Task: estimate the r2SCAN + SOC result for holes in BiInWO6 [P-31c].
Answer: Seebeck coefficient at 600 K and a carrier concentration of 1e+18 cm⁻³ 505 uV/K, Seebeck coefficient at 600 K and a carrier concentration of 1e+19 cm⁻³ 309 uV/K, Seebeck coefficient at 600 K and a carrier concentration of 1e+20 cm⁻³ 138 uV/K and Seebeck coefficient at 600 K and a carrier concentration of 1e+21 cm⁻³ 68 uV/K

Q: What does r2SCAN + SOC give for electrons in Sr2NbO3N [Cmcm] (remark: The undoped crystal's own electrons and holes change the coefficient by 10 μV/K or more up to 10¹⁸ per cm³ at 900 K, and the second set's often at heavier doping and lower temperature too. Those values hang on the gap, and on giving electrons and holes the same relaxation time. r2SCAN usually makes a gap too narrow. HSE06 gives these bands a gap of 1.52 eV)?
A: The Seebeck coefficient at 900 K and a carrier concentration of 1e+18 cm⁻³ is -512 uV/K, the Seebeck coefficient at 900 K and a carrier concentration of 1e+19 cm⁻³ is -375 uV/K and the Seebeck coefficient at 900 K and a carrier concentration of 1e+20 cm⁻³ is -179 uV/K.

Q: What does r2SCAN + SOC give for Ba$_2$CdAs$_2$ [Cmc2$_1$] (remark: The undoped crystal's own electrons and holes change the coefficient by 10 μV/K or more up to 10¹⁸ per cm³ at 900 K, and the second set's often at heavier doping and lower temperature too. Those values hang on the gap, and on giving electrons and holes the same relaxation time. r2SCAN usually makes a gap too narrow. HSE06 gives these bands a gap of 1.03 eV)?
A: The intrinsic carrier conc. (T = 600 K) is 8.1e+15 cm^-3 and the intrinsic carrier conc. (T = 900 K) is 2.4e+17 cm^-3.

Q: What does r2SCAN+rVV10 give for Ba$_4$Sb$_4$Se$_{11}$ [Pnnm]?
A: The Se 4p-band center vs. VBM (occupied states) is -2.15 eV.

Q: What does r2SCAN give for La2Ni3InGe4 [P-4m2]?
A: The Ge 4p orbital occupancy per atom is 2.9 and the centroid of the occupied Ge 4p PDOS (E$_F$ = 0) is -3.20 eV.

Q: What does r2SCAN+rVV10 give for CsCe2Te6 [Amm2]?
A: The volume is 38 Å^3/atom.

Task: estimate the r2SCAN result for Sc$_2$CrMn$_3$ [C2].
Answer: electronic DOS at the Fermi energy 0.82 per eV per atom

Q: What does SOGGA give for polonium(IV) oxide (PoO$_2$) [Fm$\bar{3}$m] ((001)-plane biaxial strain: +3%, cell clamped out of plane)?
A: The E$_{strain}$ is 29.80 meV atom⁻¹ and the average in-plane normal stress (+ tensile, − compressive) is 11.60 GPa.

Q: What does r2SCAN give for Sr$_8$Ga$_7$ [P2$_1$3] (remark: metallic, and in good metals electrons carry most of the heat)?
A: The Pugh's ductility index (B/G) is 1.46, the longitudinal acoustic velocity is 3.82 km/s, the transverse sound velocity is 2.29 km/s, the average sound speed v$_{avg}$ is 2.53 km/s, the θ$_D$ is 237 K and the theoretical minimum κ$_L$ is 0.46 W/(m K).

Task: estimate the r2SCAN result for the (101) surface of Sr5Ge3 [I4/mcm] (ending in half a plane of Sr over Sr and Ge).
Answer: specific surface energy 0.7 J/m^2

Task: estimate the r2SCAN result for Zr$_2$Pt$_2$AlSb [I$\bar{4}$2d] (evaluated at temperature T = 600 K).
Answer: cubic anharmonic force as a percentage of the harmonic force at classical thermal displacements 18, four-phonon scattering as a percentage of all scattering of heat-carrying phonons 6 and off-diagonal contribution to lattice thermal conductivity in percent 5

Task: estimate the HSE06 result for AuSc$_5$Se$_4$ [I4/m].
Answer: calculated band gap with SOC 0.00 eV